Simulation summary

## intermetallic TaIrAl [#107]
DFT (r2SCAN) results
interband ε$_{2}$ at 3 eV: 20
interband ε$_{2}$ at 5 eV: 13

## magnesium tin vanadium oxide Mg$_{2}$SnVO$_{6}$ [#1]
r2SCAN+U and HSE06 results
strongest IR peak position: 589 cm^-1
absolute infrared intensity of the most intense band: 991 km/mol
total integrated IR intensity: 10016 km/mol
ω$_{LO}$,max: 818 cm^-1

## copper rhodium sulfide CuRhS$_{2}$ [#166], mobile holes (h⁺)
HSE06+SOC results
300 K Seebeck coefficient when doped to 1e+18 carriers per cubic centimeter: 666 μV K⁻¹
300 K Seebeck coefficient when doped to 1e+19 carriers per cubic centimeter: 468 μV K⁻¹
300 K Seebeck coefficient when doped to 1e+20 carriers per cubic centimeter: 270 μV K⁻¹
300 K Seebeck coefficient when doped to 1e+21 carriers per cubic centimeter: 88 μV K⁻¹

## Ba$_{2}$Zn$_{2}$P$_{2}$O [#12]
DFT (r2SCAN) results
magnitude of the Zn quadrupole coupling constant: 10.2 MHz
max. NQR freq. (Zn): 2.85 MHz
EFG V$_{zz}$ (P): -2.02 ×10²¹ V/m²
quadrupole asymmetry parameter for phosphorus: 0.85
EFG V$_{zz}$ (O): 7.36 ×10²¹ V/m²
quadrupole asymmetry parameter for oxygen: 0.04

## intermetallic WCo$_{2}$Rh(221) surface [#63]
DFT (r2SCAN) results
WF: 4.83 eV

## potassium molybdate(VI) (K$_{2}$MoO$_{4}$) [#12]
DFT (r2SCAN) results
specific heat at constant volume at 298 K: 0.587 J/(g K)

## uranium tungsten oxide UWO$_{6}$ [#4]
r2SCAN+U results
static dielectric constant κ: 21.7

## intermetallic LuNi [#62]
PET-OMat (a learned potential that was trained on PBE), at its own relaxed structure and not DFT's results
cell volume per atom: 18.6 Å3/atom

## K2ICl [R-3m]
r2SCAN+rVV10 results
calculated spin-orbit-corrected direct band-gap energy: 4.04 eV

## niobium rhodium gallium antimonide Nb$_{2}$Rh$_{2}$GaSb [#122], (110) surface, Nb$_{2}$Rh$_{2}$GaSb-terminated, with Nb$_{2}$Rh$_{2}$GaSb beneath, from the bulk band edges
DFT (r2SCAN) results
E$_{vac}$ − E$_{VBM}$: 4.40 eV

## intermetallic Zr$_{3}$TiCu$_{2}$ [#123]
DFT (r2SCAN) results
unscreened free-carrier plasma energy ħω_p: 3.63 eV
lowest unscreened intraband plasma energy over electric-field directions: 2.76 eV
lowest plasmon energy: 15.73 eV
plasmonic quality factor −ε$_{1}$/ε$_{2}$ at 633 nm: 0.33
solar absorptance of an opaque sample: 38 %
visible light transmittance of a 10 nm film: 27 %

## Sc$_{4}$Bi$_{2}$AsTe [#10]
r2SCAN+rVV10 results
cell volume per atom: 24.6 Å3/atom

## Si$_{2}$Ge$_{3}$C [#8]
DFT-LDA results
cell volume per atom: 17.2 Å3/atom

## gold (001) on B-terminated dimolybdenum boride (001)
r2SCAN+rVV10 results
ideal work of separation: 2.86 J m⁻²
work of adhesion W$_{ad}$ (at most 2γ_metal): 2.79 J m⁻²
θ$_{c}$: 0 degrees
interface spacing: 1.62 angstrom

## Zr6In3C4 [P63/mmc], no spin
DFT (r2SCAN) results
E$_{f}$: -0.84 eV atom⁻¹

## intermetallic Hf$_{8}$Co$_{3}$Cu [#21]
DFT (r2SCAN) results
net spin moment μ$_{S}$ from a spin-orbit calculation: 1.01 μB per formula unit